DFT results

[LDA] MnCoS2 (P-4m2) (remark: without LO-TO splitting): highest phonon wavenumber at q = 0 (without LO–TO splitting) = 448 cm-1
[r2SCAN] GaIn₃Sr₂Zn₄ (P-4m2, #115): unscreened Drude plasma frequency ħω_p = 5.83 eV, minimum unscreened ħω_p over polarizations = 5.52 eV, energy of the lowest plasmon mode = 11.30 eV, localised surface plasmon Q factor (−ε_1/ε_2) for 633 nm light = 0.40, total solar absorptance of an opaque surface = 35 %, fraction of daylight transmitted by a 10-nm-thick film = 29 %